First-principles data

[r²SCAN+rVV10] FrInTe in Cmcm, orthorhombic: ħω_p = 0.78 eV, r.m.s. Fermi speed = 5.14 ×10⁵ m/s, ρ_0λ product = 465 ×10⁻¹⁶ Ω m², minimum plasma frequency = 0.21 eV, highest plasma frequency ω_p in any direction = 1.30 eV, resistivity × MFP along the best axis = 181 ×10⁻¹⁶ Ω m²